Formula, Symmetry, Method, r2SCAN band gap with spin-orbit coupling [eV], expt.
AgLa5Se8, "I-4, no. 82", r2SCAN + spin-orbit coupling, 1.68, -
AgCuZrS3, Pnma, r2SCAN + spin-orbit coupling, 0.74, -
As2Ba4Te, "I41/amd, no. 141", r2SCAN + spin-orbit coupling, 1.02, -
HfO2, "Pbcn, no. 60", r2SCAN + spin-orbit coupling, 5.28, HfO2 (phase not stated): band gap 5.8 eV (approximate)